Computed values

| crystal | symmetry | method | remark | result |
|---|---|---|---|---|
| Cu2BaO2 | I41/amd, #141 | r2SCAN meta-GGA | no self-trapped carrier was found | energy gain on self-trapping of an excess electron 0.00 eV |
| AlLu3O6 | Cmc21, #36 | r2SCAN meta-GGA | - | energy gain on self-trapping of an excess electron 0.32 eV; electron polaron level depth (E_CBM − ε_pol) 2.02 eV; E_CBM − E_level for an electron self-trapped on lutetium 2.02 eV |
| MoSnO4 | P213, #198 | r2SCAN meta-GGA | - | energy gain on self-trapping of an excess electron 0.91 eV; electron polaron level depth (E_CBM − ε_pol) 1.89 eV; small electron polaron binding energy on a metal or metalloid site 0.91 eV |